Mg5Zn2NiO8 (space group P4/mmm, #123) was studied in r2SCAN+U, where its magnetic moment equals 0.00 μB per atom.
Within r²SCAN, PbCuTe2O7 (space group Pbcm, #57) is found to have an energy above hull of 0.0 meV/atom, a cohesive energy of 3.93 eV/atom, a density of 7.06 g/cm³ and a formation energy with spin-orbit coupling of -1.056 eV/atom.
Within r2SCAN+D3(BJ), NbHf2SiC4 (space group P3m1, #156) (in the unit cell of NbTi2SiC4) is found to have a calculated band gap of 0.00 eV.
Within r2SCAN with spin–orbit coupling, electrons in GeSi2S6 (space group C2/c) is found to have a highest power factor over relaxation time (300 K) of 11 ×10¹⁰ W/(m K² s), a highest power factor over relaxation time (600 K) of 23 ×10¹⁰ W/(m K² s) and a highest power factor over relaxation time (900 K) of 29 ×10¹⁰ W/(m K² s).
Within r²SCAN, HfAu (space group P4/nmm, #129) is found to have a mean phonon frequency (Hf) of 125 cm-1 and a mean phonon frequency (Au) of 94 cm-1.
La3Ag2Au (space group Cmmm, #65) was studied in r²SCAN, where its field gradient Vzz (Ag) equals 0.49 ×10²¹ V/m² and its field gradient's asymmetry (Ag) equals 0.00.
Within r²SCAN, SrB2O4 (space group P21/c) (at 300 K) is found to have a frequency below which heat is carried (50%) of 83 cm-1 and a frequency below which heat is carried (90%) of 415 cm-1.
Sc4MgSb5 (space group Immm, #71) was studied in r2SCAN+rVV10, where its unscreened plasma energy of free electrons equals 2.57 eV, its least unscreened plasma energy over polarisations equals 1.94 eV, its lowest plasmon equals 15.42 eV, its sunlight absorbed by an opaque piece equals 55 %, its daylight through a 10 nm film equals 28 % and its width of hyperbolic range equals 0.00 eV.
Ag2BeSiTe4 (space group I-4) was studied in HSEsol, where its volume equals 27.1 Å³ per atom.
Bi on the In site in Bi3InSn2Se8 (space group C2/m, #12) (under the most favorable growth conditions for the defect) was studied in r2SCAN+rVV10 with HSE06 band edges (remark: further charges may be stable), where its formation energy with Fermi level in mid gap equals 0.09 eV.
Within r2SCAN+rVV10 shifted to the HSE06 gap, Tl3Sr2PaTe6 (space group C2/m, #12) is found to have a refractive index at long wavelengths of 2.79, an electronic permittivity of 7.78, a refractive index at 589 nm of 3.26, a birefringence at long wavelengths of 0.136, a birefringence at 589 nm of 0.215 and an onset of direct absorption at 1 per μm of 2.18 eV.
Within r2SCAN+U, Co3(P2O7)2 (space group P2_1/c, #14) is found to have a bulk modulus of 68 GPa.
Ca2ZnPAs (space group Cmc2_1, #36) was studied in r²SCAN, where its mean electronic relative permittivity equals 8.797 and its long-wavelength refractive index (mean over directions) equals 2.966.
LaNiPdGa2 (space group P4/nmm, #129) was studied in r²SCAN, where its interband ε2 (3 eV) equals 9.0 and its interband ε2 (5 eV) equals 5.9.
Within r²SCAN, HoB6O9(OH)3 (space group R3c) is found to have an electron mass (in the ab plane) of 0.69 m_e and an electron mass (along c) of 0.83 m_e.
La2Rh4NiPdB2 (space group I4/mmm, #139) was studied in rev-vdW-DF2, where its density of states within about 0.2 eV of the Fermi level equals 0.166 states/eV per atom.
Within GGA-PBEsol, MnCd7As16 (space group C2, #5) (two solute atoms near each other) is found to have a net spin moment of the cell of 9.997 μB, a largest spin moment on one atom of 4.178 μB and an interaction energy of the pair (negative for attraction) of -0.012 eV.
Within r²SCAN, TaMn4Zn (space group F-43m, #216) is found to have a quadrupole coupling size (Mn) of 29.3 MHz, a highest NQR line (Mn) of 8.20 MHz, a field gradient Vzz (Zn) of -0.65 ×10²¹ V/m², a field gradient's asymmetry (Zn) of 0.00, a quadrupole coupling size (Zn) of 1.90 MHz and a highest NQR line (Zn) of 0.571 MHz.
Within r2SCAN+U, Ni2ScSbO6 (space group R3) (at 600 K) is found to have a lattice thermal conductivity of 6.4 W/(m K), an isotopically pure lattice thermal conductivity of 6.4 W/(m K), a lattice thermal conductivity in 100 nm grains of 4.3 W/(m K), a lattice thermal diffusivity of 1.8 mm²/s, an isochoric heat capacity of 3.53 MJ/(m³ K) and a heat capacity weighted anharmonic linewidth percent of frequency of 3.0.
Gd2W2O9 (space group Pbcn) was studied in r²SCAN, where its distance to the next valence band of its spin equals 0.00 eV.
La2NiAl7Ge4 (space group P-421m) was studied in r²SCAN, where its electrons per atom (filled shells, Al 3p) equals 2.0, its band centre from the Fermi level (filled shells, Al 3p) equals -3.99 eV, its electrons per atom (filled shells, Ge 4s) equals 1.3, its band centre from the Fermi level (filled shells, Ge 4s) equals -8.75 eV, its electrons per atom (filled shells, Ge 4p) equals 3.0 and its band centre from the Fermi level (filled shells, Ge 4p) equals -3.00 eV.
Within HSE, In2SnI2Cl2 (space group Immm, #71) is found to have a calculated band gap of 1.87 eV.
Within r2SCAN+rVV10, Y4SbTe3 (space group Cmmm, #65) is found to have a shear modulus of 32.2 GPa, a Young's modulus of 83.2 GPa, a Poisson ratio of 0.29, a density of 6.13 g/cm³, a hydrostatic bulk modulus of 66.3 GPa and a universal anisotropy index of 3.2.
BaCuAl (space group Pnma, #62) was studied in r²SCAN, where its field gradient Vzz (Ba) equals 6.89 ×10²¹ V/m², its field gradient's asymmetry (Ba) equals 0.32, its quadrupole coupling size (Ba) equals 39.3 MHz, its highest NQR line (Ba) equals 20.0 MHz, its field gradient Vzz (Cu) equals 5.17 ×10²¹ V/m² and its field gradient's asymmetry (Cu) equals 0.54.
Within LAK, the H interstitial in Be2GaSi2N5 (space group Cc, #9) (remark: in a cell of 40 atoms) is found to have a binding energy of one added H atom of -3.49 eV and a volume that one added H atom takes up of 2.6 Å³.
MgGe2O5 (space group P-1, #2) was studied in r²SCAN, where its static dielectric constant equals 11.9.
Y5AlTe4 (space group I4/m, #87) was studied in r2SCAN+rVV10, where its states at the Fermi level equals 0.36 per eV per atom.
Within PET-OMat-S (machine-learned potential), copper molybdate-III ((010)-plane biaxial strain: -3%) (remark: not the ground state) is found to have a lowest optical phonon at the zone centre (negative if imaginary) of 99.14 cm⁻¹.
a-Si-Ti-Ba-Te-O (cation ratio Si:Ti:Ba:Te = 26:12:6:56) was studied in r2SCAN+rVV10 (remark: a learned potential made the glass), where its density equals 4.578 g/cm³, its Young's modulus equals 50.206 GPa, its mean coordination of the cations equals 4.433, its mean bond length equals 1.972 Å and its formation energy equals -1.941 eV/atom.
Within r²SCAN, Pd4SnGe (space group Pnma, #62) is found to have a nearest neighbours (Pd–Ge) of 2.50 Å and a nearest neighbours (Pd–Sn) of 2.60 Å.
cobalt rhodite (space group Fd-3m, #227) was studied in r2SCAN+U, where its volume equals 11.1 Å³ per atom.
TiSiC2 (space group R3m, #160) was studied in HSE, where its elastic constant C13 equals 102.7 GPa, its elastic constant C33 equals 412.2 GPa, its elastic constant C44 equals 34.36 GPa and its Poisson's ratio (Hill average) equals 0.328.